Computed values

SnNiCu₂O₄ [P2/m, #10] was studied in harmonic phonons (r²SCAN, with PBEsol+U's Born charges), where its r2SCAN zero-point vibrational energy equals 61.8 meV per atom, its upper limit of the r2SCAN phonon spectrum equals 737 cm^-1, its r2SCAN frequency of the softest cell-doubling mode (imaginary shown as negative) equals 44 cm^-1, its ratio of the frequencies just above and just below the lowest phonon gap in r2SCAN (1 for a gapless spectrum) equals 1.08 and its harmonic vibrational heat capacity per unit volume at 298 K calculated with r2SCAN equals 2.68 MJ/(m³·K).